Q: What does r²SCAN+U and HSE06 give for Li2MnSiO4 in Pmn21?
A: The wavenumber of the most intense infrared band is 882 cm⁻¹, the integrated IR intensity (strongest peak) is 876 km/mol, the total IR intensity is 4485 km/mol and the maximum polar LO phonon wavenumber is 1002 cm⁻¹.

Task: estimate the r²SCAN and HSE06 result for Ca2InRuO6 in C2/m.
Answer: wavenumber of the most intense infrared band 577 cm⁻¹, integrated IR intensity (strongest peak) 2176 km/mol, total IR intensity 11533 km/mol and maximum polar LO phonon wavenumber 774 cm⁻¹

Q: What does DFT (r2SCAN) give for Y2Mo4O15 in P21/c?
A: The wavenumber of the most intense infrared band is 862 cm⁻¹, the integrated IR intensity (strongest peak) is 2586 km/mol, the total IR intensity is 18650 km/mol and the maximum polar LO phonon wavenumber is 999 cm⁻¹.

Q: What does DFT (r2SCAN) give for CaO₄Y₂ in #227?
A: The wavenumber of the most intense infrared band is 278 cm⁻¹, the integrated IR intensity (strongest peak) is 3137 km/mol, the total IR intensity is 5435 km/mol and the maximum polar LO phonon wavenumber is 588 cm⁻¹.